Formula & Space group & System & experiment & Method & Remark & Result \\
\hline
BaIn2As2 & R-3m & - & - & r2SCAN+rVV10 & - & convex hull distance ΔE$_{hull}$ 6 meV/atom; atomization energy per atom 3.53 eV per atom; DOS at the Fermi level 0.002 per eV per atom; γ$_{bare}$ 0.020 mJ/(mol K²); ρ 5.75 g/cm³ \\
lithium uranium tantalum nitride (Li$_2$UTa$_3$N$_6$) & #12 & - & - & r2SCAN & - & convex hull distance ΔE$_{hull}$ 34 meV/atom; atomization energy per atom 6.46 eV per atom; DOS at the Fermi level 0.35 per eV per atom; γ$_{bare}$ 10.0 mJ/(mol K²); ρ 11.09 g/cm³; SOC-corrected formation energy -1.369 eV per atom \\
magnesium zinc arsenide (Mg$_3$Zn$_2$As$_4$) & #12 & - & - & r2SCAN & - & convex hull distance ΔE$_{hull}$ 113 meV/atom; atomization energy per atom 2.61 eV per atom; DOS at the Fermi level 0.16 per eV per atom; γ$_{bare}$ 3.33 mJ/(mol K²); ρ 4.66 g/cm³ \\
cesium ytterbium gallium telluride (CsYbGaTe$_3$) & #63 & - & - & r2SCAN+rVV10 & - & convex hull distance ΔE$_{hull}$ 28 meV/atom; atomization energy per atom 3.44 eV per atom; DOS at the Fermi level 0.70 per eV per atom; γ$_{bare}$ 9.90 mJ/(mol K²); ρ 5.71 g/cm³; SOC-corrected formation energy -1.176 eV per atom \\
Y$_6$RhAu$_5$ intermetallic & #71 & - & - & r2SCAN & - & convex hull distance ΔE$_{hull}$ 45 meV/atom; atomization energy per atom 4.84 eV per atom; DOS at the Fermi level 0.61 per eV per atom; γ$_{bare}$ 17.4 mJ/(mol K²); ρ 9.95 g/cm³; SOC-corrected formation energy -0.920 eV per atom \\
TaRh$_2$ intermetallic & #12 & - & - & r2SCAN & - & convex hull distance ΔE$_{hull}$ 29 meV/atom; atomization energy per atom 6.88 eV per atom; DOS at the Fermi level 0.64 per eV per atom; γ$_{bare}$ 4.50 mJ/(mol K²); ρ 14.27 g/cm³; SOC-corrected formation energy -0.608 eV per atom \\
Ho2NiB4O10 & P21/c & - & - & r2SCAN+U & - & heat capacity at constant volume (50 K) 24 J/(mol K); heat capacity at constant volume (100 K) 75 J/(mol K); heat capacity at constant volume (200 K) 173 J/(mol K); heat capacity at constant volume (298 K) 248 J/(mol K); heat capacity at constant volume (600 K) 357 J/(mol K); heat capacity at constant volume (1000 K) 396 J/(mol K) \\
Sr2Pd3Ge2 & C2/m & - & - & r2SCAN & - & convex hull distance ΔE$_{hull}$ 52 meV/atom; atomization energy per atom 4.09 eV per atom; DOS at the Fermi level 0.22 per eV per atom; γ$_{bare}$ 3.57 mJ/(mol K²); ρ 6.93 g/cm³ \\
Ir$_3$Ru$_2$NiBa$_3$Sb$_6$ & #22 & - & - & PBEsol+DMFT & - & Sommerfeld parameter γ 23.84 mJ/(mol K²) \\
a-Sb$_{0.44}$Te$_{0.56}$ & - & - & - & r2SCAN+rVV10 & a learned potential made the glass & vibrational entropy at 300 K 6.10 k_B per atom; ZPVE 16.7 meV/atom \\
strontium cobalt manganese oxide (Sr$_2$CoMnO$_6$) & #139 & - & - & r2SCAN+U & - & convex hull distance ΔE$_{hull}$ 63 meV/atom; DOS at the Fermi level 0.47 per eV per atom; γ$_{bare}$ 11.1 mJ/(mol K²); ρ 5.61 g/cm³ \\
TiNbMoZn intermetallic & #99 & - & - & PBEsol+DMFT & - & Sommerfeld parameter γ 9.420 mJ/(mol K²) \\
B2 CoTi & #221 & biaxial ε$_∥$ = +1%, (110) plane & - & PBEsol+DMFT & - & Sommerfeld parameter γ 10.948 mJ/(mol K²) \\
GaAlRh$_2$Ir$_2$Ca$_4$ & #5 & - & - & PBEsol+DMFT & - & Sommerfeld parameter γ 8.87 mJ/(mol K²) \\
HfMo2N & P4/nmm & - & - & PBEsol+DMFT & - & Sommerfeld parameter γ 4.056 mJ/(mol K²) \\
strontium palladium antimonide (SrPd$_6$Sb$_4$) & #187 & - & - & r2SCAN & - & convex hull distance ΔE$_{hull}$ 39 meV/atom; atomization energy per atom 3.91 eV per atom; DOS at the Fermi level 0.40 per eV per atom; γ$_{bare}$ 10.3 mJ/(mol K²); ρ 9.20 g/cm³; SOC-corrected formation energy -0.574 eV per atom \\
MgTiRh$_2$ intermetallic & #123 & - & - & r2SCAN & - & convex hull distance ΔE$_{hull}$ 0.0 meV/atom; atomization energy per atom 5.16 eV per atom; DOS at the Fermi level 0.21 per eV per atom; γ$_{bare}$ 2.00 mJ/(mol K²); ρ 7.84 g/cm³ \\
titanium tungsten silicide (TiWSi$_4$) & #22 & - & - & PBEsol+DMFT & - & Sommerfeld parameter γ 4.578 mJ/(mol K²) \\
In$_2$MnSe$_2$S$_2$ & #5 & - & - & r2SCAN+rVV10 & - & heat capacity at constant volume (50 K) 60.2 J/(mol K); heat capacity at constant volume (100 K) 109.2 J/(mol K); heat capacity at constant volume (200 K) 150.5 J/(mol K); heat capacity at constant volume (298 K) 163.1 J/(mol K); heat capacity at constant volume (600 K) 171.5 J/(mol K); heat capacity at constant volume (1000 K) 173.6 J/(mol K) \\
Fe$_2$BaAsN$_2$ & #11 & - & - & r2SCAN & - & convex hull distance ΔE$_{hull}$ 72 meV/atom; atomization energy per atom 4.46 eV per atom; DOS at the Fermi level 0.35 per eV per atom; γ$_{bare}$ 4.98 mJ/(mol K²); ρ 5.37 g/cm³ \\
amorphous aluminum silicon oxynitride (Si/(Al+Si) = 0.4, N/(N+O) = 0.08) & - & - & - & r2SCAN+rVV10 & a learned potential made the glass & vibrational entropy at 300 K 1.60 k_B per atom; ZPVE 97.4 meV/atom \\
samarium oxybromide (SmOBr) & #129 & - & - & r2SCAN+rVV10 & - & heat capacity at constant volume (50 K) 22.5 J/(mol K); heat capacity at constant volume (100 K) 41.4 J/(mol K); heat capacity at constant volume (200 K) 58.2 J/(mol K); heat capacity at constant volume (298 K) 65.4 J/(mol K); heat capacity at constant volume (600 K) 72.0 J/(mol K); heat capacity at constant volume (1000 K) 73.8 J/(mol K) \\
Sc$_2$Pd$_2$Al intermetallic & #71 & - & - & r2SCAN & - & convex hull distance ΔE$_{hull}$ 47 meV/atom; atomization energy per atom 4.82 eV per atom; DOS at the Fermi level 0.61 per eV per atom; γ$_{bare}$ 7.15 mJ/(mol K²); ρ 6.00 g/cm³ \\
a-W–B (60 at.% W and 40 at.% B) & - & - & - & r2SCAN & a learned potential made the glass & vibrational entropy at 300 K 3.05 k_B per atom; ZPVE 57.2 meV/atom \\
strontium copper oxide (SrCu$_2$O$_3$) & #65 & - & - & r2SCAN & - & 50 K vibrational entropy 9.6 J/(mol K); 100 K vibrational entropy 37.8 J/(mol K); 200 K vibrational entropy 95.4 J/(mol K); 298 K vibrational entropy 141.6 J/(mol K); 600 K vibrational entropy 235.8 J/(mol K); 1000 K vibrational entropy 309.6 J/(mol K) \\
AlMoCo10 & R-3 & - & - & PBEsol+DMFT & - & Sommerfeld parameter γ 107.59 mJ/(mol K²) \\
CoRuIrMgC & #47 & - & - & PBEsol+DMFT & - & Sommerfeld parameter γ 13.855 mJ/(mol K²) \\
Sr2Cu6Sb5 & I4/mmm & - & - & r2SCAN & - & convex hull distance ΔE$_{hull}$ 62 meV/atom; atomization energy per atom 3.38 eV per atom; DOS at the Fermi level 0.23 per eV per atom; γ$_{bare}$ 7.2 mJ/(mol K²); ρ 6.85 g/cm³; SOC-corrected formation energy -0.324 eV per atom \\
lanthanum zinc germanide (LaZn$_4$Ge$_3$) & #123 & - & - & r2SCAN & - & convex hull distance ΔE$_{hull}$ 66 meV/atom; atomization energy per atom 2.98 eV per atom; DOS at the Fermi level 0.22 per eV per atom; γ$_{bare}$ 4.08 mJ/(mol K²); ρ 6.76 g/cm³ \\
MgAu$_8$In$_2$ intermetallic & #71 & - & - & r2SCAN & - & convex hull distance ΔE$_{hull}$ 13 meV/atom; atomization energy per atom 3.32 eV per atom; DOS at the Fermi level 0.31 per eV per atom; γ$_{bare}$ 8.0 mJ/(mol K²); ρ 14.61 g/cm³; SOC-corrected formation energy -0.247 eV per atom \\
Mn2As & P4/nmm & - & - & r2SCAN & - & heat capacity at constant volume (50 K) 21.6 J/(mol K); heat capacity at constant volume (100 K) 49.2 J/(mol K); heat capacity at constant volume (200 K) 66.6 J/(mol K); heat capacity at constant volume (298 K) 70.8 J/(mol K); heat capacity at constant volume (600 K) 73.8 J/(mol K); heat capacity at constant volume (1000 K) 74.4 J/(mol K) \\
fluorite-type cobalt disilicide (CoSi2) & - & biaxial ε$_∥$ = +1%, (001) plane & unstrained CoSi2 (Fm-3m): Sommerfeld coefficient 3.69 mJ/(mol K²) (low-temperature specific heat) & PBEsol+DMFT & - & Sommerfeld parameter γ 2.643 mJ/(mol K²) \\